{"formula": "tetragonal MgZr5Zn4", "sg": "P4/mmm", "xc": "PET-OMAD-S (machine-learned potential)", "cell volume V (10 atoms) [Å³]": 185.5}
{"formula": "BaMn2P2", "sg": "I4/mmm", "xc": "B3LYP", "conventional cell volume (Z = 2) [Å³]": 230.5}
{"formula": "rhombohedral In3GaSe3S", "sg": "R3m", "xc": "rVV10", "conventional cell volume (hexagonal axes, 24 atoms) [Å³]": 685.0, "volume per atom [Å³]": 28.54}
{"formula": "orthorhombic Zr3TiSe8", "sg": "Pmm2", "xc": "DFT-LDA", "conventional cell volume (12 atoms) [Å³]": 264.4}
{"formula": "InGaAl2P4", "sg": "Amm2", "xc": "DFT (PBEsol)", "unit cell volume [Å³]": 344.4, "number of atoms in the cell": 16}
{"formula": "Ba2Gd5Sb3Te4", "sg": "P3m1", "xc": "r2SCAN meta-GGA", "unit cell volume [Å³]": 473.1, "number of atoms in the cell": 14, "volume per atom [Å³]": 33.79}
{"formula": "tetragonal GaSb2O4Br", "sg": "P4/mmm", "xc": "DFT (PBEsol)", "unit cell volume [Å³]": 117.0, "number of formula units Z": 1, "volume per atom [Å³]": 14.63}
{"formula": "infinite-layer CaCuO2", "xc": "SOGGA", "cell volume V [Å³]": 45.81, "number of formula units Z": 1}
{"formula": "RhCo3", "sg": "P-6m2", "xc": "PET-OMat-S (machine-learned potential)", "cell volume V (Z = 1) [Å³]": 47.38}
{"formula": "triclinic PbBiAsSe5", "sg": "P-1", "xc": "HISS", "cell volume V [Å³]": 470.7, "number of atoms in the cell": 16}
{"formula": "trigonal Rb2HgNiCl6", "sg": "P-3m1", "xc": "r²SCAN+rVV10", "unit cell volume (10 atoms) [Å³]": 266.5}
{"formula": "monoclinic Co2VSe3", "sg": "P21/m", "xc": "r2SCAN meta-GGA", "unit cell volume (12 atoms) [Å³]": 245.6, "volume per atom [Å³]": 20.47}